DFT results

Q: What does DFT (r2SCAN) give for the (102) surface plane of tetragonal TlAgMgCdSe<sub>4</sub> [P-42c]?
A: The surface energy is 0.38 J/m2.